First-principles data

1. K2 Pd1 S2 [No. 55]: EV93 calculated band gap E_g 1.26 eV
2. Ag2 Mg1 Se4 Sn1 [No. 82]: r²SCAN bulk modulus B_0 49 GPa
3. Ba5 La1 [No. 8]: r²SCAN magnetisation μ_0M 0.027 T, electron spin polarisation at ε_F 43 %
4. Na2MgPaS4 [P2/m]: HSE calculated smallest valence-to-conduction band separation at the same k-point 1.83 eV
5. Y2TiCo2 [Immm]: r2SCAN + spin-orbit coupling MAE per unit volume 0.080 MJ/m³, MAE 0.016 meV per magnetic atom
6. Ag3 La2 Zn1 [No. 25]: r²SCAN (remark: metallic, and in good metals electrons carry most of the heat) Pugh's ratio B/G 3.08, longitudinal speed of sound 3.33 km/s, transverse sound velocity 1.59 km/s, mean sound velocity v_m 1.78 km/s, Debye temperature 184 K, κ_min 0.43 W m⁻¹ K⁻¹
7. SnGe2Si5 [I-42m]: vdW-DF-C09 lowest zone-center optical phonon frequency (negative if imaginary) 84.20 cm⁻¹
8. Mn1 Pt1 Se4 [No. 10]: r2SCAN+rVV10 rigidity modulus 20.7 GPa, Young's modulus of elasticity 51.4 GPa, Poisson's ratio 0.24, mass per unit volume 7.28 g/cm³, bulk modulus under hydrostatic loading 17.6 GPa, elastic anisotropy index Aᵁ 7.2
9. Cu9 O32 P8 [No. 2]: r²SCAN magnetisation μ_0M 0.060 T, electron spin polarisation at ε_F 100 %
10. Cl4 Nb1 O1 Te4 [No. 2]: HSE calculated smallest valence-to-conduction band separation at the same k-point 1.20 eV, calculated E_g (with SOC) 1.16 eV, calculated E_g^dir (with SOC) 1.20 eV
11. TiW2NbC4 [Pmm2]: MACE-MPA-0 (machine-learned potential) bulk modulus B_0 340 GPa
12. RbCe2AgSe4 [Cmcm]: r2SCAN+rVV10 E above hull 0.0 meV atom⁻¹, cohesive energy (E_coh) 4.68 eV per atom, mass per unit volume 5.56 g/cm³